DFT results

r2SCAN+rVV10 run on Ca2Ga2Se2S3 [P-3m1] finished: net magnetic moment = 0.00 μB/formula unit
r2SCAN+U run on Ni2MoO6 [Pbcn] finished: net magnetic moment = 0.00 μB/formula unit
DFT-PBEsol run on CoCu2In [P4mm] (remark: another spin order may be lower) finished: net magnetic moment = 0.57 μB/formula unit
DFT-PBEsol run on X1-Y2SiO5 finished: net magnetic moment = 0.00 μB/formula unit
N12 run on ScTaCo4Ga2 [P-6m2] (remark: another spin order may be lower) finished: net magnetic moment = 0.54 μB/formula unit
DFT-r2SCAN run on W4MnSi2 [Ima2] finished: net magnetic moment = 0.24 μB/formula unit
r2SCAN+rVV10 run on SrAg3As2 [C2/m] finished: net magnetic moment = 0.00 μB/formula unit
r2SCAN+rVV10 run on Hg5Cd5Te2Se2S6 [I-4] finished: net magnetic moment = 0.00 μB/formula unit
DFT-r2SCAN run on Li4MnTe4 [I-42m] (remark: another spin order may be lower) finished: net magnetic moment = 3.00 μB/formula unit
DFT-r2SCAN run on SrPtP [P63/mmc] finished: net magnetic moment = 0.00 μB/formula unit
DFT-r2SCAN run on Li2CaP2 [I4/mmm] finished: net magnetic moment = 0.00 μB/formula unit
DFT-r2SCAN run on Ta3O4N [P3c1] finished: net magnetic moment = 0.00 μB/formula unit
DFT-r2SCAN run on rock-salt SnS finished: net magnetic moment = 0.00 μB/formula unit
r2SCAN+rVV10 run on K2MnUTe4 [P2/m] finished: net magnetic moment = 7.00 μB/formula unit
DFT-r2SCAN run on Cr3PdN [P-4m2] finished: net magnetic moment = 0.00 μB/formula unit
r2SCAN+rVV10 run on grumiplucite (Bi2HgS4) [C2/m] finished: net magnetic moment = 0.00 μB/formula unit